Simulation summary

## CuBS$_{2}$ (space group I$\bar{4}$2d, #122), temperature: 600, carriers: electrons, doping: 19
r²SCAN results
ratio of the best axis's peak power factor with electrons at 600 K by AMSET to the worst axis's at that doping: 1.2
peak figure of merit with electrons at 600 K for an assumed lattice: 0.62
electrons' deformation potential: 3.3 eV
electronic permittivity, as AMSET was given it: 7.8
static permittivity, as AMSET was given it: 9.1
polar phonon's effective energy: 65 meV

## Y$_{4}$Ni$_{3}$Ga (space group Pmm2, #25)
r²SCAN results
interband ε2 (3 eV): 9.8
interband ε2 (5 eV): 5.2

## C$_{14}$H$_{15}$NO$_{2}$ (space group Aea2, #41)
r2SCAN+rVV10 shifted to the HSE06 gap results
onset of direct absorption at 1 per μm: 3.42 eV
computed onset above band gap: 0.04 eV
onset of direct absorption at 10 per μm: 3.93 eV
direct absorption at 589 nm: 0.00 per μm
efficiency of an ideal solar cell 0.5 μm thick by direct absorption: 1.6 %

## Ba$_{3}$Ti$_{2}$O$_{7}$ (space group Fmm2, #42), Ti-site Ta (Ta$_{Ti}$)
HSE06 results
remark: further charges may be stable
transition level above valence band (+1/0): 3.52 eV
transition level below conduction band (+1/0): 0.35 eV

## NaInSnF$_{6}$ (space group P4$_{2}$nm, #102)
r²SCAN results
electrons per atom (filled shells, In 5s): 0.4
band centre from the valence band top (filled shells, In 5s): -6.30 eV
electrons per atom (filled shells, In 5p): 0.6
band centre from the valence band top (filled shells, In 5p): -4.67 eV
electrons per atom (filled shells, Sn 5s): 1.8
band centre from the valence band top (filled shells, Sn 5s): -3.04 eV

## Ti$_{3}$Mo$_{3}$Al$_{2}$ (space group R32, #155), (10$\bar{1}$0) face, 10.2 Å thick layer
TM results
work function: 4.02 eV

## monoclinic silicon arsenide (space group C2/m, #12)
r2SCAN with spin–orbit coupling results
remark: The undoped crystal's own electrons and holes change the coefficient by 10 μV/K or more up to 10¹⁸ per cm³ at 900 K, and the second set's often at heavier doping and lower temperature too. Those values hang on the gap, and on giving electrons and holes the same relaxation time. r2SCAN usually makes a gap too narrow. HSE06 gives these bands a gap of 1.52 eV
undoped Seebeck coefficient with scattering by density of states (600 K): -325 μV/K

## SmBrClF (space group R3m, #160)
r2SCAN+rVV10 results
energy of formation: -3.15 eV/atom

## Mg$_{2}$ZnO$_{3}$ (space group P$\bar{3}$m1, #164)
LDA results
computed band gap: 3.04 eV

## Co(VO)$_{2}$(PO$_{4}$)$_{2}$·4H$_{2}$O (space group P$\bar{1}$, #2)
r2SCAN+U results
mean spins with what they induce (Co): 3 μB
mean spins with what they induce (V): 1 μB

## BaSrZn4 (space group Immm)
r²SCAN results
absorption of a small sphere in water (400 to 700 nm): 40 μm²/μm³
absorption of a small sphere in water (700 to 1350 nm): 5.5 μm²/μm³

## ZrSn$_{2}$Se$_{4}$ (space group Pbam, #55)
r2SCAN+rVV10 results
energy of formation: -0.91 eV/atom

## Li$_{2}$VO$_{2}$(PO$_{4}$) (space group Pna2$_{1}$, #33)
r²SCAN results
energy above hull: 4 meV/atom
cohesive energy: 5.35 eV/atom
density: 3.14 g/cm³

## SrZn2AlSn (space group I4mm)
r²SCAN results
interband ε2 (3 eV): 22
interband ε2 (5 eV): 4.5

## Ga$_{5}$N$_{4}$As (space group I$\bar{4}$m2, #119)
PET-OMAD-S (machine-learned potential) results
energy of formation: -0.39 eV/atom

## GeS (space group P21/m), at 300 K
r2SCAN+rVV10 results
cubic forces at classical thermal displacements percent of harmonic: 19
four phonon percent of heat carrying phonons scattering: 7
tunnelling percent of conductivity: 2